Formula	Functional	Remark	Result
Imma Ca3GeO(121) on Fd-3m Ge(110)	r2SCAN+rVV10	-	work of separation 1.71 J/m²; closest atomic contact across the interface 2.33 Å
tetragonal Bi₂OS₂(001) grown on tetragonal SrTiN₂(001)	r2SCAN+rVV10	-	work of separation 0.89 J/m²; closest atomic contact across the interface 2.98 Å; dipole potential step across the interface 1.84 eV
rutile IrO₂(110) grown on cubic Ge(100)	r2SCAN+rVV10	this method failed a lab check: work of separation	work of separation 2.38 J/m²
cubic SrS(100) grown on orthorhombic LaOS(110), coincidence cell 2	r2SCAN+rVV10	-	work of separation 0.573 J/m²; closest atomic contact across the interface 2.48 Å; dipole potential step across the interface 0.416 eV
TiAl(101) on tetragonal zirconia-structured ZrO₂(101)	r2SCAN+rVV10	this method failed a lab check: a work of adhesion's change between two substrates	work of separation 1.68 J/m²; effective work of adhesion min(W_sep, 2γ_metal) 1.68 J/m²; equilibrium wetting angle θeq 100 deg
Fd-3m La2Zr2O7(110) on P42/mnm TiO2(100)	r2SCAN+rVV10	-	work of separation 0.978 J/m²; closest atomic contact across the interface 1.80 Å; dipole potential step across the interface -1.89 eV
orthorhombic V₂B₃(010) grown on hexagonal TaB₂(101̄1)	r2SCAN+rVV10	-	work of separation 4.31 J/m²; closest atomic contact across the interface 2.20 Å; work function difference (film minus the substrate) -0.32 eV
P42/mnm SnO2(110) on Pn-3m SiC2N4(110)	r2SCAN+rVV10	-	work of separation 0.208 J/m²; closest atomic contact across the interface 2.10 Å; dipole potential step across the interface 2.65 eV
Immm V3B4(001) on P-3m1 Hf2N2S(0001)	r2SCAN+rVV10	this method failed a lab check: work of separation	work of separation 3.57 J/m²
Fm-3m BaF2(110) on Fm-3m HfO2(110)	r2SCAN+rVV10	-	work of separation 1.09 J/m²; closest atomic contact across the interface 2.12 Å; dipole potential step across the interface -2.23 eV
CuPd(110) on Y₂O₃(110)	r2SCAN+rVV10	this method failed a lab check: a work of adhesion's change between two substrates	work of separation 1.30 J/m²; effective work of adhesion min(W_sep, 2γ_metal) 1.30 J/m²; equilibrium wetting angle θeq 109 deg
I-42d AgGaTe2(110) on Imma BaPbO3(121)	r2SCAN+rVV10	-	work of separation 1.30 J/m²; closest atomic contact across the interface 1.81 Å
hexagonal Sc₅Si₃(101̄1) grown on tetragonal TaAs(101), coincidence cell 2	r2SCAN+rVV10	-	work of separation 2.70 J/m²; closest atomic contact across the interface 2.38 Å; work function difference (film minus the substrate) -0.965 eV
InSe(0001) (P6̄m2) grown on matlockite-type PbBrF(001)	r2SCAN+rVV10	-	work of separation 0.18 J/m²; closest atomic contact across the interface 3.61 Å; dipole potential step across the interface 0.00 eV
tetragonal AlInP₂(112) [zincblende (110)] grown on chalcopyrite MgGeAs₂(110)	r2SCAN+rVV10	-	work of separation 1.73 J/m²; minimum atom–atom separation across the interface 2.37 Å; potential energy step across the interfacial dipole layer 0.18 eV
Im-3m Li(100) on Pnma Ru4Si3(001), fit 2	r2SCAN+rVV10	-	work of separation 2.54 J/m²; closest atomic contact across the interface 2.45 Å; work function difference (film minus the substrate) -1.67 eV
Fm-3m GeTe(100) on R-3m KHoS2(10-14)	r2SCAN+rVV10	-	work of separation 0.63 J/m²; closest atomic contact across the interface 2.52 Å; dipole potential step across the interface 1.12 eV
orthorhombic Zr₂Se(010) grown on tetragonal InGaSb₂(100) [zincblende (110)]	r2SCAN+rVV10	this method failed a lab check: work of separation	work of separation 1.87 J/m²
hexagonal Co(0001) grown on tetragonal InGaAs₂(100) [zincblende (110)]	r2SCAN+rVV10	this method failed a lab check: work of separation	work of separation 1.94 J/m²
rhombohedral GeTe(112̄0) grown on tetragonal Bi₂O₂Se(103)	r2SCAN+rVV10	-	work of separation 0.56 J/m²; closest atomic contact across the interface 1.92 Å
Im-3m Cr(110) on Pca21 HfO2(110)	r2SCAN+rVV10	this method failed a lab check: work of separation	work of separation 2.40 J/m²
tetragonal SrS₂(112) grown on chalcopyrite CuAlTe₂(110)	r2SCAN+rVV10	-	work of separation 0.97 J/m²; closest atomic contact across the interface 2.40 Å; dipole potential step across the interface -1.76 eV
rock-salt TbAs(100) grown on stannite Ag₂ZnSnS₄(001)	r2SCAN+rVV10	this method failed a lab check: work of separation	work of separation 0.750 J/m²
Fm-3m Pt(111) on Ama2 Sr2GeSe4(010)	r2SCAN+rVV10	this method failed a lab check: work of separation	work of separation 1.36 J/m²
4H SiC(0001)A grown on cubic BP(111)B	r2SCAN+rVV10	-	work of separation 5.59 J/m²; closest atomic contact across the interface 1.74 Å; dipole potential step across the interface -0.679 eV
cubic ZrN(100) grown on hexagonal NbN(101̄0)	r2SCAN+rVV10	-	work of separation 2.27 J/m²; closest atomic contact across the interface 2.26 Å; work function difference (film minus the substrate) -3.39 eV
cubic LaH₂(111) grown on rock-salt MgO(100)	r2SCAN+rVV10	this method failed a lab check: work of separation	work of separation 0.556 J/m²
hexagonal Ti₂GaC(0001) grown on trigonal Ag₂F(011̄1)	r2SCAN+rVV10	-	work of separation 4.13 J/m²; closest atomic contact across the interface 2.07 Å; work function difference (film minus the substrate) 0.12 eV
I4/m Ti4O5(001) on Fm-3m NbN(100)	r2SCAN+rVV10	-	work of separation 1.77 J/m²; closest atomic contact across the interface 2.05 Å; work function difference (film minus the substrate) -1.16 eV
pyrochlore Ca₂Ta₂O₇(110) grown on cubic Si(110)	r2SCAN+rVV10	-	work of separation 1.13 J/m²; closest atomic contact across the interface 1.73 Å; dipole potential step across the interface -1.35 eV
Cu(001) on Ta₂Si(101)	r2SCAN+rVV10	-	work of separation 3.90 J/m²; effective work of adhesion min(W_sep, 2γ_metal) 3.90 J/m²; equilibrium wetting angle θeq 21 deg; interfacial separation 1.75 Å
Fm-3m LiF(100) on R-3m Ba3As2O8(01-15)	r2SCAN+rVV10	-	work of separation 0.613 J/m²; closest atomic contact across the interface 1.96 Å; dipole potential step across the interface -0.629 eV